DFT (r2SCAN) predicts that the calcium platinum phosphide Ca3Pt2P4 (C2/m) has a Fermi-level DOS projected onto Ca 3d orbitals (per eV per Ca atom) of 0.23, a Fermi-level DOS projected onto Pt 5d orbitals (per eV per Pt atom) of 0.31 and a Fermi-level DOS projected onto P 3p orbitals (per eV per P atom) of 0.35.
DFT (r2SCAN) gives NaYCu2Sb2 (P-3m1) a Fermi-level DOS projected onto Y 4d orbitals (per eV per Y atom) of 0.38, a Fermi-level DOS projected onto Cu 3d orbitals (per eV per Cu atom) of 0.038, a Fermi-level DOS projected onto Sb 5s orbitals (per eV per Sb atom) of 0.007 and a Fermi-level DOS projected onto Sb 5p orbitals (per eV per Sb atom) of 0.13.
r2SCAN+U predicts that the calcium iron palladium oxide Ca2FePdO6 (P21/c) has a Fermi-level DOS projected onto Ca 3d orbitals (per eV per Ca atom) of 0.049, a Fermi-level DOS projected onto Fe 3d orbitals (per eV per Fe atom) of 0.50, a Fermi-level DOS projected onto Pd 4d orbitals (per eV per Pd atom) of 0.85 and a Fermi-level DOS projected onto O 2p orbitals (per eV per O atom) of 0.60.
DFT (r2SCAN) predicts that Y2NiIrZn (Imm2) has a Fermi-level DOS projected onto Y 4d orbitals (per eV per Y atom) of 0.70, a Fermi-level DOS projected onto Ni 3d orbitals (per eV per Ni atom) of 0.35, a Fermi-level DOS projected onto Ir 5d orbitals (per eV per Ir atom) of 0.34 and a Fermi-level DOS projected onto Zn 3d orbitals (per eV per Zn atom) of 0.010.
DFT (r2SCAN) predicts that IrPdPt6 (P4/mmm) has a Fermi-level DOS projected onto Ir 5d orbitals (per eV per Ir atom) of 2.03, a Fermi-level DOS projected onto Pd 4d orbitals (per eV per Pd atom) of 0.99 and a Fermi-level DOS projected onto Pt 5d orbitals (per eV per Pt atom) of 1.32.
DFT (r2SCAN) predicts that Ir2Pt intermetallic (P-3m1) has a Fermi-level DOS projected onto Ir 5d orbitals (per eV per Ir atom) of 1.06 and a Fermi-level DOS projected onto Pt 5d orbitals (per eV per Pt atom) of 1.02.
r2SCAN+rVV10 predicts that NiPdTe6 (R-3) has a Fermi-level DOS projected onto Ni 3d orbitals (per eV per Ni atom) of 0.36, a Fermi-level DOS projected onto Pd 4d orbitals (per eV per Pd atom) of 0.21, a Fermi-level DOS projected onto Te 5s orbitals (per eV per Te atom) of 0.020 and a Fermi-level DOS projected onto Te 5p orbitals (per eV per Te atom) of 0.40.
DFT (r2SCAN) predicts that the titanium aluminum arsenide Ti6AlAs2 (P-62m) has a Fermi-level DOS projected onto Ti 3d orbitals (per eV per Ti atom) of 0.49, a Fermi-level DOS projected onto Al 3p orbitals (per eV per Al atom) of 0.073, a Fermi-level DOS projected onto As 4s orbitals (per eV per As atom) of 0.002 and a Fermi-level DOS projected onto As 4p orbitals (per eV per As atom) of 0.055.
DFT (r2SCAN) gives Ca2YScSe4 (P2/m) a Fermi-level DOS projected onto Ca 3d orbitals (per eV per Ca atom) of 0.28, a Fermi-level DOS projected onto Y 4d orbitals (per eV per Y atom) of 0.88, a Fermi-level DOS projected onto Sc 3d orbitals (per eV per Sc atom) of 1.60 and a Fermi-level DOS projected onto Se 4p orbitals (per eV per Se atom) of 0.058.
DFT (r2SCAN) predicts that RhZn2 intermetallic (Pnma) has a Fermi-level DOS projected onto Rh 4d orbitals (per eV per Rh atom) of 0.45 and a Fermi-level DOS projected onto Zn 3d orbitals (per eV per Zn atom) of 0.011.
DFT (r2SCAN) gives La7Co2In2 intermetallic (Cmmm) a Fermi-level DOS projected onto La 5d orbitals (per eV per La atom) of 1.01, a Fermi-level DOS projected onto La 4f orbitals (per eV per La atom) of 0.11, a Fermi-level DOS projected onto Co 3d orbitals (per eV per Co atom) of 0.41, a Fermi-level DOS projected onto In 5s orbitals (per eV per In atom) of 0.034 and a Fermi-level DOS projected onto In 5p orbitals (per eV per In atom) of 0.57.
DFT (r2SCAN) predicts that CaAg2Au8 intermetallic (C2/m) has a Fermi-level DOS projected onto Ca 3d orbitals (per eV per Ca atom) of 0.30, a Fermi-level DOS projected onto Ag 4d orbitals (per eV per Ag atom) of 0.042 and a Fermi-level DOS projected onto Au 5d orbitals (per eV per Au atom) of 0.063.
DFT (r2SCAN) gives Y2Ni3Cu4 intermetallic (Fmmm) a Fermi-level DOS projected onto Y 4d orbitals (per eV per Y atom) of 0.77, a Fermi-level DOS projected onto Ni 3d orbitals (per eV per Ni atom) of 0.65 and a Fermi-level DOS projected onto Cu 3d orbitals (per eV per Cu atom) of 0.11.
DFT (r2SCAN) gives pyrite-type osmium diselenide a Fermi-level DOS projected onto Os 5d orbitals (per eV per Os atom) of 0.040 and a Fermi-level DOS projected onto Se 4p orbitals (per eV per Se atom) of 0.005.
DFT (r2SCAN) gives MgTa5Ru6 intermetallic (Immm) a Fermi-level DOS projected onto Ta 5d orbitals (per eV per Ta atom) of 0.80 and a Fermi-level DOS projected onto Ru 4d orbitals (per eV per Ru atom) of 0.81.
r2SCAN+U predicts that the bismuth nickel uranium oxide Bi2NiUO8 (Cmmm) has a Fermi-level DOS projected onto Bi 6s orbitals (per eV per Bi atom) of 0.21, a Fermi-level DOS projected onto Bi 6p orbitals (per eV per Bi atom) of 0.008, a Fermi-level DOS projected onto Ni 3d orbitals (per eV per Ni atom) of 0.017, a Fermi-level DOS projected onto U 6d orbitals (per eV per U atom) of 0.028, a Fermi-level DOS projected onto U 5f orbitals (per eV per U atom) of 0.31 and a Fermi-level DOS projected onto O 2p orbitals (per eV per O atom) of 0.12.
r2SCAN+rVV10 gives the thallium protactinium plutonium selenide Tl2PaPuSe4 (P2/m) a Fermi-level DOS projected onto Tl 6s orbitals (per eV per Tl atom) of 0.001, a Fermi-level DOS projected onto Tl 6p orbitals (per eV per Tl atom) of 0.024, a Fermi-level DOS projected onto Pa 6d orbitals (per eV per Pa atom) of 0.32, a Fermi-level DOS projected onto Pa 5f orbitals (per eV per Pa atom) of 0.93, a Fermi-level DOS projected onto Pu 6d orbitals (per eV per Pu atom) of 0.13 and a Fermi-level DOS projected onto Pu 5f orbitals (per eV per Pu atom) of 1.10.
DFT (r2SCAN) gives WPt5Cu2 intermetallic (I4/mmm) a Fermi-level DOS projected onto W 5d orbitals (per eV per W atom) of 2.16, a Fermi-level DOS projected onto Pt 5d orbitals (per eV per Pt atom) of 0.67 and a Fermi-level DOS projected onto Cu 3d orbitals (per eV per Cu atom) of 0.31.
DFT (r2SCAN) gives Hf2Pd3Zn2 intermetallic (C2/m) a Fermi-level DOS projected onto Hf 5d orbitals (per eV per Hf atom) of 0.74, a Fermi-level DOS projected onto Pd 4d orbitals (per eV per Pd atom) of 0.17 and a Fermi-level DOS projected onto Zn 3d orbitals (per eV per Zn atom) of 0.006.
DFT (r2SCAN) predicts that Co4Ir3 intermetallic (P-1) has a Fermi-level DOS projected onto Co 3d orbitals (per eV per Co atom) of 0.89 and a Fermi-level DOS projected onto Ir 5d orbitals (per eV per Ir atom) of 0.79.
DFT (r2SCAN) predicts that Hf3RhCu2Al3 intermetallic (P-62m) has a Fermi-level DOS projected onto Hf 5d orbitals (per eV per Hf atom) of 0.97, a Fermi-level DOS projected onto Rh 4d orbitals (per eV per Rh atom) of 0.36, a Fermi-level DOS projected onto Cu 3d orbitals (per eV per Cu atom) of 0.18 and a Fermi-level DOS projected onto Al 3p orbitals (per eV per Al atom) of 0.39.
DFT (r2SCAN) gives Co4Ni2Pd3 intermetallic (C2/m) a Fermi-level DOS projected onto Co 3d orbitals (per eV per Co atom) of 0.72, a Fermi-level DOS projected onto Ni 3d orbitals (per eV per Ni atom) of 0.80 and a Fermi-level DOS projected onto Pd 4d orbitals (per eV per Pd atom) of 0.36.
r2SCAN+rVV10 gives Y5CoTe2 (Pnma) a Fermi-level DOS projected onto Y 4d orbitals (per eV per Y atom) of 0.72, a Fermi-level DOS projected onto Co 3d orbitals (per eV per Co atom) of 0.33, a Fermi-level DOS projected onto Te 5s orbitals (per eV per Te atom) of 0.011 and a Fermi-level DOS projected onto Te 5p orbitals (per eV per Te atom) of 0.064.
DFT (r2SCAN) predicts that Sc2GeTe (R3m) has a Fermi-level DOS projected onto Sc 3d orbitals (per eV per Sc atom) of 0.23, a Fermi-level DOS projected onto Ge 4s orbitals (per eV per Ge atom) of 0.001, a Fermi-level DOS projected onto Ge 4p orbitals (per eV per Ge atom) of 0.078, a Fermi-level DOS projected onto Te 5s orbitals (per eV per Te atom) of 0.001 and a Fermi-level DOS projected onto Te 5p orbitals (per eV per Te atom) of 0.064.